CaFe$_2$P$_4$ (No. 139) was studied in r2SCAN meta-GGA, where its magnetic moment equals 2.01 μB/formula unit.
Y$_2$Mn$_3$P$_4$ (No. 36) was studied in r²SCAN+rVV10, where its magnetic moment equals 0.00 μB/formula unit.
Nd$_7$Ni$_6$In$_2$Sn (No. 38) was studied in r2SCAN meta-GGA (remark: 4f moments left out; the magnetic order is undecided), where its magnetic moment equals 1.10 μB/formula unit.
Ti$_2$ZnC MAX phase was studied in DFT-LDA, where its magnetic moment equals 0.00 μB/formula unit.
Within rev-vdW-DF2, Co$_3$Cl$_5$Br (No. 8) (remark: another spin order may be lower) is found to have a magnetic moment of 9.0 μB/formula unit.
Within r2SCAN meta-GGA, CsTlZrTe2Se (P21/c) is found to have a magnetic moment of 0.00 μB/formula unit.
HfZrV$_2$O$_8$ (No. 89) was studied in DFT (PBEsol) (remark: another spin order may be lower), where its magnetic moment equals 2.00 μB/formula unit.
Ba$_3$BiCrO$_3$ (No. 176) was studied in r2SCAN meta-GGA, where its magnetic moment equals 0.00 μB/formula unit.
Ag$_2$RuTaO$_6$ (No. 15) was studied in r2SCAN meta-GGA, where its magnetic moment equals 0.00 μB/formula unit.
Within r2SCAN meta-GGA, CaLa$_3$Mg$_5$ (No. 187) (remark: the magnetic order is undecided) is found to have a magnetic moment of 0.51 μB/formula unit.
Y$_5$Rh$_2$Te$_2$ (No. 64) was studied in r²SCAN+rVV10 (remark: the magnetic order is undecided), where its magnetic moment equals 1.00 μB/formula unit.
Within HSE06+D3, molybdenum sulfoselenide (MoSeS) (No. 164) is found to have a magnetic moment of 0.00 μB/formula unit.
AcPd$_2$Si$_2$ (No. 139) was studied in r2SCAN meta-GGA, where its magnetic moment equals 0.00 μB/formula unit.
IrAg$_2$Ni (No. 139) was studied in OFR2 (remark: another spin order may be lower), where its magnetic moment equals 1.05 μB/formula unit.
Within rSCAN, BaSrFe$_2$O$_6$ (No. 225) (remark: another spin order may be lower) is found to have a magnetic moment of 7.96 μB/formula unit.
Zr$_2$Te$_5$ (No. 63) was studied in r²SCAN+rVV10, where its magnetic moment equals 0.00 μB/formula unit.
Within HSE06 hybrid DFT, beta-gallium oxide hydroxide (No. 31) is found to have a magnetic moment of 0.00 μB/formula unit.
Within r²SCAN+rVV10, monoclinic In2UI8 (No. 12) is found to have a magnetic moment of 0.00 μB/formula unit.
Within r²SCAN+rVV10, CsNaRhCl6 (P312) is found to have a magnetic moment of 0.00 μB/formula unit.
Within PBEsol+SOC, Fe9Co2Mn (P4/mmm) (remark: another spin order may be lower) is found to have a magnetic moment of 27.86 μB/formula unit.
Fe$_4$NiPt$_4$ (No. 139) was studied in r2SCAN meta-GGA, where its magnetic moment equals 14.87 μB/formula unit.
orthorhombic yttrium orthochromite was studied in r²SCAN+U, where its magnetic moment equals 0.00 μB/formula unit.
Within r2SCAN meta-GGA, PbAs2O6 (P63/mcm) is found to have a magnetic moment of 0.00 μB/formula unit.
NaSi2N3 (Cmc21) was studied in r²SCAN+rVV10, where its magnetic moment equals 0.00 μB/formula unit.
Co$_3$Fe$_2$NiP$_4$ (No. 25) was studied in DFT-LDA (remark: another spin order may be lower), where its magnetic moment equals 2.13 μB/formula unit.
Within r2SCAN meta-GGA, Ca$_3$Sc$_4$Al$_5$ (No. 123) is found to have a magnetic moment of 0.00 μB/formula unit.
BaMnAs (No. 129) was studied in rVV10 (remark: other calculations of this phase find no net moment), where its magnetic moment equals 1.87 μB/formula unit.
CuCrTe$_2$ (No. 166) was studied in DFT (PBEsol) (remark: another spin order may be lower), where its magnetic moment equals 3.01 μB/formula unit.
Within r2SCAN meta-GGA, Mg3B2I12 (P-3) is found to have a magnetic moment of 0.00 μB/formula unit.
MnFe$_2$Cd (No. 123) was studied in r2SCAN meta-GGA (remark: another spin order may be lower), where its magnetic moment equals 9.34 μB/formula unit.
Within AM05, CoPt$_4$Ni (No. 123) is found to have a magnetic moment of 3.90 μB/formula unit.
AcWN3 (P4mm) was studied in HSE06 hybrid DFT, where its magnetic moment equals 0.00 μB/formula unit.